Simulation summary

According to DFT (PBEsol), C54 Si2Ti (Fddd) has a unit cell volume of 332.2 Å³ and a number of formula units Z of 8.
According to DFT (r2SCAN), PdPt3Sc2Si4 (P-4m2) has a unit cell volume of 162.5 Å³ and a number of atoms in the cell of 10.
According to SevenNet-l3i5 (machine-learned potential), alpha-Sr2CrO4 (I4/mmm) has a unit cell volume of 188.1 Å³ and a number of formula units Z of 2.
According to DFT (r2SCAN), BiSbSn2Te5 (Cmc2_1) has a unit cell volume (36 atoms) of 1346 Å³ and a volume per atom of 37.39 Å³.
According to DFT (r2SCAN), AlAuGeSe4 (C2) has a unit cell volume (14 atoms) of 387.4 Å³.
At the DFT (r2SCAN) level, O48Si23Sn (Cmmm) shows a unit cell volume (144 atoms) of 1146 Å³ and a volume per atom of 7.960 Å³.
According to PET-OMat-S (machine-learned potential), Cd4SSeTe2 (R3m) has a unit cell volume (hexagonal axes) of 768.3 Å³ and a number of atoms in the cell of 24.
At the hybrid DFT (HSE06) level, Cs2I6NaYb (Fm-3m) shows a unit cell volume (40 atoms) of 1835 Å³.
According to DFT (PBE), CSn2 (Imma) has a unit cell volume (12 atoms) of 261.4 Å³ and a volume per atom of 21.78 Å³.
At the hybrid DFT (HSE06) level, Cs4Cu2PSb (Amm2) shows a unit cell volume (16 atoms) of 578.4 Å³.
According to PBE+U, GdW2BSi (Cmcm) has a unit cell volume of 344.4 Å³ and a number of atoms in the cell of 20.
At the EAM (force field) level, Al6MoW (P4/mmm) (remark: doubtful: it relaxed to a cell whose proportions differ from the given one's by over 8%) shows a unit cell volume of 134.4 Å³ and a number of formula units Z of 1.
According to r2SCAN+rVV10, LaInSn2Br8 (P2/m) has a unit cell volume of 436.9 Å³ and a number of atoms in the cell of 12.
According to DFT (r2SCAN), CuNi6O8 (Immm) has a unit cell volume (Z = 2) of 282.6 Å³.
At the DFT (r2SCAN) level, Co4Si3 (P2_1) shows a unit cell volume of 298.2 Å³, a number of atoms in the cell of 28 and a volume per atom of 10.65 Å³.
According to DFT (r2SCAN), Ag3NbS2SeTe (Cm) has a unit cell volume (16 atoms) of 468.1 Å³ and a volume per atom of 29.26 Å³.